DFT results

Formula	Symmetry	System	Functional	E_vac − E_CBM [eV]
monoclinic CaInO2Cl	C2/m	(100) surface plane, thickness t = 10.8 Å	HISS	3.73